Computed values

Q: What does r2SCAN with HSE06 band edges give for Sc on Mg's site in antifluorite Mg2Ge (space group Fm-3m) (in the growth that favours it most)?
A: The defect formation energy of the +1 charge state for EF at the valence band edge is 0.03 eV and the defect formation energy of the 0 charge state for EF at the valence band edge is 0.53 eV.

Q: What does r2SCAN+rVV10 give for AgCu2TaSe4 (space group #111) (at 300 K)?
A: The frequency at which the normalised accumulated lattice thermal conductivity reaches 50% is 26 1/cm and the frequency at which the normalised accumulated lattice thermal conductivity reaches 90% is 49 1/cm.

Task: estimate the r2SCAN with HSE06 band edges result for Se on Sb's site in Nb2Ir2GaSb (space group I-42d) (in the growth that favours it most) (remark: further charges may be stable).
Answer: defect formation energy of the +1 charge state for EF at the valence band edge 0.60 eV and defect formation energy of the 0 charge state for EF at the valence band edge 1.57 eV

Q: What does r²SCAN give for Mg4Rh3Ag (space group #139)?
A: The width of the hyperbolic frequency range is 0.00 eV and the ⟨ε2^inter⟩ (800–2500 nm) is 30.